First-principles data

Na2RaP2 (space group I4/mmm, #139) / r²SCAN+rVV10 shifted to the HSE06 gap / static refractive index n(0) 2.76 / high-frequency dielectric constant 7.63 / refractive index at 589 nm 2.75 / static electronic birefringence 0.314 / Δn(589 nm) 0.257 / photon energy hν at the 1 per micron onset of direct absorption 1.15 eV
Li4WO5 (space group P-1), V on Li's site, site 2i at 0.07 0.19 0.7 / HSE06 (remark: further charges may be stable) / ε(1+/1-) − Ev 4.03 eV / Ec − ε(1+/1-) 1.03 eV / ε(1-/2-) − Ev 4.54 eV / Ec − ε(1-/2-) 0.52 eV / ε(2-/3-) − Ev 4.89 eV / Ec − ε(2-/3-) 0.17 eV
Rh3InSnS2 (space group R-3m, #166) / r²SCAN shifted to the HSE06 gap with spin–orbit coupling / calculated E_onset − Eg 0.22 eV / photon energy hν at the 10 per micron onset of direct absorption 0.80 eV / linear absorption coefficient (direct transitions, 589 nm) 70 per μm / η_max of an ideal 0.5 μm thick solar cell (direct transitions only) 5.3 %
La2Fe4Co13 (space group R3m, #160) / r2SCAN / ρλ figure of merit along the worst transport axis 21.7 ×10⁻¹⁶ Ω m² / current spin polarisation P 80 %
Zr3Fe8In (space group R3m, #160) / r2SCAN / total magnetic moment per atom 1.29 μB/atom
ordered Ga0.875Al0.125Se (space group P3m1, #156), neutral Ga-site vacancy (site 2 of 7), supercell size: 48 atoms / HSE06+D3(BJ) / calculated largest eigenvalue gap in the neighborhood of the Fermi level 0.680 eV / calculated HOMO-LUMO energy gap ΔEHL 0.000 eV
TiTaP2 (space group P-3m1) / r2SCAN / imaginary part of the interband dielectric function at 3 eV 16 / imaginary part of the interband dielectric function at 5 eV 8.9
beta-CuSCN (space group P63mc, #186), S self-interstitial / HSE06 / ε(0/1-) − Ev 1.90 eV / Ec − ε(0/1-) 1.30 eV / ε(1-/2-) − Ev 2.54 eV / Ec − ε(1-/2-) 0.66 eV
Ca3Ga2P4 (space group C2/c, #15), Ga-site vacancy, at the defect's most favorable μ limit / r²SCAN with HSE06 band edges (remark: further charges may be stable) / formation energy with the Fermi level at midgap 1.55 eV
Ba3AlHO4 (space group Pnma) / r2SCAN / ΔHf -2.71 eV atom⁻¹
ordered GaSb0.5P0.5 (space group I-42d, #122) / r²SCAN with spin–orbit coupling (remark: The undoped crystal's own electrons and holes change the coefficient by 10 μV/K or more up to 10¹⁸ per cm³ at 900 K, and the second set's often at heavier doping and lower temperature too. Those values hang on the gap, and on giving electrons and holes the same relaxation time. r2SCAN usually makes a gap too narrow. HSE06 gives these bands a gap of 1.53 eV) / thermopower S (undoped, T = 600 K) -443 uV/K / thermopower S (undoped, T = 900 K) -318 uV/K
ordered Sn2Sb0.5As2.5 (space group I4/mmm, #139) / r2SCAN / bare intraband plasma frequency ħω_p 8.34 eV / lowest bare plasma energy over all polarisations 8.12 eV / energy of the lowest plasmon mode 16.20 eV / LSPR quality factor −ε′/ε″ (λ = 633 nm) 0.67 / solar absorptance of an opaque sample 22 % / daylight transmittance of a 10 nm film 10 %
BaBi2O5 (space group Cmcm), (001) surface / r2SCAN (remark: perhaps lowered by a distortion) / specific surface energy 0.42 J/m²
TiNbP2 (space group P-3m1, #164) / PBEsol / intrinsic resistivity at 300 K 27.7 μΩ-cm
CaIn (space group I4/mmm, #139) / r²SCAN+rVV10 / bulk modulus K 40 GPa
(210)-oriented ordered Zr0.75Ti0.25N surface (space group Pm-3m, #221), Zr2N2 termination above ZrTiN2 / r2SCAN / work function Φ 2.42 eV